Computed values

| crystal | space group | functional | wavelength of the reflectance dip [nm] | reflectivity at the dip [%] |
|---|---|---|---|---|
| Sr2AgZn4Ga3 | P-4m2 | r²SCAN | 660 | 60 |